Simulation summary

MnCu3Au3 (P63/m)
functional: r2SCAN
avg. Bader vol. (Mn): 11.6 Å³
avg. Bader vol. (Cu): 12.3 Å³
avg. Bader vol. (Au): 18.5 Å³

Sr4Ga2O7 (P21/c), neutral gallium vacancy (VGa), site 4e at 0.07 0.57 0.71, Ga-rich
functional: r2SCAN
defect formation energy (no ionic relaxation): 9.33 eV
ΔM_tot: 1 μ_B

Pt4Al5Ge (Cmmm), on the lattice of Ru4Al5Ge
functional: PBEsol
computed band gap: 0.00 eV

Cs3KMn2Br8 (P-3m1)
functional: r2SCAN+U+rVV10
maximum sphere-projected spin moment: 4.37 μ_B

Zn5NiO6 (C2/m), +3% shear strain between [100] and [010]
functional: PBEsol
lowest zone-center optical phonon frequency (negative if imaginary): 132.2 1/cm

Hf2FeGa (P4/mmm)
functional: r2SCAN
computed band gap: 0.00 eV

YRu4Sn6 (I-42m)
functional: r2SCAN
V/N: 21.1 Å³ per atom

KB5O7(OH)2 (P21/c)
functional: r2SCAN
avg. Bader vol. (K): 21.0 Å³
avg. Bader vol. (H): 2.1 Å³
avg. Bader vol. (B): 1.4 Å³
avg. Bader vol. (O): 16.3 Å³

Rb2HgNpCl6 (R-3)
functional: r2SCAN+rVV10
n-type DOS effective mass: 15 m0
effective DOS Nc (T = 300 K): 1.5e+21 per cm³
E(next same-spin CB) − E(lowest CB): 0.00 eV
exchange splitting between the conduction band minima of the two spin channels: 0.48 eV
effective mass of a hole (m*h): 1.9 m0
effective hole mass for density of states calculations: 1.2 m0

La2(SeO4)3 (R-3c)
functional: r2SCAN shifted to the HSE06 gap
long-wavelength refractive index: 1.56
ion-clamped dielectric constant: 2.42
real part of the complex refractive index at 589 nm: 1.57
birefringence Δn at long wavelengths: 0.002
birefringence at 589 nm: 0.002
Abbe coefficient: 50

scheelite-type NaReO4
functional: HSEsol
V/N: 13.7 Å³ per atom

BaYAgSSe2 (Cmcm)
functional: PBEsol
lowest zone-center optical phonon frequency (negative if imaginary): 55.43 1/cm
⟨ε∞⟩: 7.519
orientation-averaged phonon thermal conductivity at 300 K: 2.341 W m-1 K-1
isotropic average of the lattice thermal conductivity tensor at 300 K in the absence of isotopic disorder: 2.357 W m-1 K-1
long-wavelength index of refraction (isotropic average): 2.742

Pd2HfSb (P63/mmc)
functional: r2SCAN
remark: metallic, and in good metals electrons carry most of the heat
B/G ratio: 4.00
longitudinal acoustic velocity: 4.20 km s⁻¹
speed of sound (transverse waves): 1.82 km s⁻¹
average elastic wave velocity vm: 2.06 km s⁻¹
Debye temperature TD: 231 K
minimum lattice contribution to the thermal conductivity: 0.62 W m-1 K-1

ordered Cd0.8Zn0.2Se (I-4m2)
functional: LDA
E_form: -0.55 eV/atom

TiV (P4/nmm), (001)-oriented surface, 19.3 Å film
functional: LDA
workfunction: 3.72 eV

Cs2Ca2H2Cl3F (Fmmm)
functional: PET-MAD-S 1.6 (machine-learned potential)
modulus of rigidity (Hill average): 18.83 GPa
E_VRH: 46.61 GPa
ω_max(Γ) of the simulation cell: 1039 1/cm
VRH Poisson's ratio: 0.237
polycrystalline P-wave velocity: 4.216 km s⁻¹
polycrystalline shear wave velocity: 2.474 km s⁻¹

P-4m2 AlInAs2(100) [zincblende (110)] on P4/nmm LaCuOS(102)
functional: r2SCAN+rVV10 with HSE06 band edges
valence-band edge of AlInAs2 above that of LaCuOS: 0.54 eV
conduction-band edge of AlInAs2 above that of LaCuOS: -0.92 eV

Ge3S2Se (P4/mmm)
functional: HSE06
computed band gap: 0.00 eV

La3AlS6 (Cmc21), at 600 K
functional: r2SCAN+rVV10
median mean free path (MFP) of heat-conducting phonons: 38 nm
median velocity of the phonons responsible for heat conduction: 2.3 km s⁻¹
thermal-conductivity-weighted median phonon lifetime: 14 ps

TbAgPb (P63mc)
functional: r2SCAN
bulk elastic modulus: 72 GPa

TiIr3O8 (P2)
functional: r2SCAN
V/N: 10.5 Å³ per atom

Fr2AgAlF6 (Fm-3m)
functional: r2SCAN + SOC
spin-splitting energy ΔE (VB): 0.00 meV
valence-band linear Rashba/Dresselhaus spin-splitting coefficient: 0.00 eV Å
CB spin splitting: 0.00 meV
spin-splitting strength α in the conduction band: 0.00 eV Å

InBiO4 (Cmmm), +0.75% biaxial strain in the (001) plane
functional: PBEsol
lowest zone-center optical phonon frequency (negative if imaginary): 65.25 1/cm

MgZn2F6 (P-31m)
functional: HSE06
computed minimum direct band gap: 7.46 eV
computed electronic band gap Eg with SOC included: 7.07 eV

SrMg16Al12 (R3m)
functional: r2SCAN
principal component of the electric field gradient at the strontium site: -0.55 ×10²¹ V/m²
EFG asymmetry parameter η at the Sr site: 0.00
Sr quadrupolar coupling constant CQ (absolute value): 4.02 MHz
position of the highest-frequency peak in the strontium NQR spectrum: 0.671 MHz

Ca3Pd4In4 (Immm)
functional: r2SCAN
NN Pd–In separation: 2.68 Å
NN Ca–Pd separation: 3.11 Å

NaSmS2 (R-3m)
functional: r2SCAN
NN Sm–S separation: 2.81 Å
NN Na–S separation: 2.94 Å

VFe3PtNi (Pmm2), at 2.5 GPa
functional: PBEsol
remark: doubtful
mean density of states in a window of roughly ±0.2 eV centred on EF: 0.994 states/eV per atom
spin polarization around the Fermi energy: -29.60 %
maximum local spin moment: 2.554 μ_B

AlVO4 (C2221), hole transport
functional: HSE06 + SOC
thermoelectric power at 900 K and a carrier density of 1e+18 cm⁻³: 844 μV K⁻¹
thermoelectric power at 900 K and a carrier density of 1e+19 cm⁻³: 645 μV K⁻¹
thermoelectric power at 900 K and a carrier density of 1e+20 cm⁻³: 447 μV K⁻¹
thermoelectric power at 900 K and a carrier density of 1e+21 cm⁻³: 247 μV K⁻¹

Cs4BrCl3 (Pm-3m)
functional: r2SCAN+rVV10
V/N: 43.0 Å³ per atom

Cs4Cu2HgO4 (C2/m)
functional: r2SCAN+U
G: 8 GPa
Young's modulus: 22 GPa

Ge4SbPTe4 (R3m)
functional: r2SCAN
E_form: 0.01 eV/atom